Computed values

With r2SCAN+rVV10, against HSE06's band edges, we obtain for an interstitial H atom (H_{i}) in As2Se2Te (P21/c, monoclinic) a donor energy level below the bottom of the conduction band of 0.75 eV, an acceptor level of interstitial hydrogen above the valence-band maximum of 0.89 eV and a depth of the deepest CTL from the closest band edge of 0.75 eV. With r2SCAN, we obtain for CaGa2N2 (P63/mmc) an average volume per atom of 13.2 A^3/atom.